Task: estimate the DFT (PBEsol) result for Tc₂N [P6₃/mmc].
Answer: conventional cell volume 65.76 Å³ and number of atoms in the cell 6

Task: estimate the DFT (PBEsol) result for CaZnO2 [P3m1].
Answer: conventional cell volume (Z = 3) 172.6 Å³

Task: estimate the PET-OMAD-S (machine-learned potential) result for SbAsN₆ [R3].
Answer: conventional cell volume (hexagonal axes, Z = 3) 281.3 Å³ and volume per atom 11.72 Å³

Task: estimate the DFT (PBE) result for double perovskite MgSr₂TeO₆ [I4/m].
Answer: conventional cell volume 257.6 Å³ and number of atoms in the cell 20

Task: estimate the DFT (PBE) result for La₃Ca [Pm3̄m].
Answer: conventional cell volume (4 atoms) 151.6 Å³

Q: What does DFT (PBEsol) give for ThCr2Si2-type Ru₂BaAs₂ [I4/mmm]?
A: The conventional cell volume (Z = 2) is 208.2 Å³.

Q: What does HSE12 give for Cu₂ScCaSi₂ [P3̄m1]?
A: The conventional cell volume is 107.0 Å³, the number of atoms in the cell is 6 and the volume per atom is 17.84 Å³.

Task: estimate the GFN1-xTB (tight binding) result for Al₄GaP₂As₃ [I4̄m2].
Answer: conventional cell volume (20 atoms) 435.2 Å³

Task: estimate the DFT (PBE) result for ZnNaP [P6₃/mmc].
Answer: conventional cell volume (Z = 2) 123.5 Å³

Task: estimate the MEAM (force field) result for CuPd₄ [I4/mmm].
Answer: conventional cell volume 138.8 Å³ and number of formula units Z 2

Q: What does r2SCAN+rVV10 give for BaTe [Pm-3m]?
A: The conventional cell volume is 74.66 Å³ and the number of formula units Z is 1.

Q: What does revTPSS give for AlRbSbH [P6₃mc]?
A: The conventional cell volume (8 atoms) is 221.1 Å³.

Q: What does CHGNet 0.3.0 (machine-learned potential) give for Ta₄N₅ [I4/m]?
A: The conventional cell volume (Z = 2) is 204.6 Å³.

Task: estimate the DFT (r2SCAN) result for Mg3CdSe4 [Cm].
Answer: conventional cell volume 429.7 Å³, number of formula units Z 2 and volume per atom 26.86 Å³

Q: What does r2SCAN+rVV10 give for VSc₂K₃Se₆ [C2/m]?
A: The conventional cell volume (24 atoms) is 598.8 Å³ and the volume per atom is 24.95 Å³.

Q: What does EAM (force field) give for CoFe [R-3m]?
A: The conventional cell volume (hexagonal axes) is 67.76 Å³, the number of formula units Z is 3 and the volume per atom is 11.29 Å³.

Q: What does r2SCAN+SOC give for CaAgIn2 [R3m]?
A: The conventional cell volume (hexagonal axes, Z = 3) is 316.4 Å³.

Task: estimate the r2SCAN+rVV10 result for ZnBa₂Ge₃ [Imm2].
Answer: conventional cell volume 324.8 Å³ and number of atoms in the cell 12

Task: estimate the r2SCAN+D3(BJ) result for Ti₂ZrHfS₄Se₄ [C2/m].
Answer: conventional cell volume 529.3 Å³ and number of formula units Z 2

Q: What does PET-OMat-S (machine-learned potential) give for LaPt5 [Cmmm]?
A: The conventional cell volume is 227.7 Å³, the number of formula units Z is 2 and the volume per atom is 18.97 Å³.

Task: estimate the DFT (LDA) result for In6Bi2SbSe3 [C2/m].
Answer: conventional cell volume 626.7 Å³ and number of formula units Z 2

Task: estimate the hybrid DFT (HSE06) result for CSi₃ [P3̄m1].
Answer: conventional cell volume (Z = 2) 117.1 Å³ and volume per atom 14.64 Å³

Task: estimate the SevenNet-0 (machine-learned potential) result for ZnCd₃Te₄ [P4̄3m].
Answer: conventional cell volume (8 atoms) 276.9 Å³

Task: estimate the DFT (r2SCAN) result for ZnPd₂Mg₈ [Cm].
Answer: conventional cell volume 418.9 Å³ and number of atoms in the cell 22